| formula | space group | method | band gap pressure coefficient [meV/GPa] | calculated band gap volume deformation potential [eV] | calculated rate of change of the minimum vertical gap with the natural logarithm of volume [eV] | bulk modulus under hydrostatic loading [GPa] |
|---|---|---|---|---|---|---|
| monoclinic BaMoN₃ | C2/m, monoclinic | r2SCAN | 6.7 | -0.71 | -0.76 | 107 |